First-principles data

According to r2SCAN+rVV10, Cs2TeBr2F4 [I4/mmm] has an E_form of -2.16 eV/atom.
At the r2SCAN level, the Dy-Mn-Ga compound DyMnGa [P-62m, hexagonal] shows an E_form of -0.52 eV/atom.
At the r2SCAN level, Al3PdIrNiZr3 [P-6, hexagonal] shows an E_form of -0.85 eV/atom.
At the r2SCAN, corrected for spin-orbit coupling level, lithium ytterbium tungsten oxide (LiYbW2O8) [P2/c, monoclinic] shows an E_form of -2.65 eV/atom.
According to r2SCAN+rVV10, CH4LiN3 [P21/c] has an E_form of -0.43 eV/atom.
According to r2SCAN+D3(BJ), WNbS2Se2 [Pm, monoclinic] has an E_form of -0.94 eV/atom.
At the HSE06 level, Al4PAs2Sb [I-42m] shows an E_form of -0.55 eV/atom.
At the r2SCAN level, Dy3Er3Pb2B2 [R-3m] shows an E_form of -0.56 eV/atom.
According to r2SCAN, the Y-Zn-Sn compound Y3Zn4Sn4 [Immm, orthorhombic] has an E_form of -0.43 eV/atom.
At the r2SCAN level, the Pt-Cu-In compound Pt3Cu2In [Cmmm, orthorhombic] shows an E_form of -0.34 eV/atom.
According to optB86b-vdW, the Ir-Rh compound IrRh7 [Fm-3m, cubic] has an E_form of -0.01 eV/atom.
According to r2SCAN+rVV10, lanthanum silver bismuth antimonide (LaAgBiSb) [P4/nmm, tetragonal] has an E_form of -0.81 eV/atom.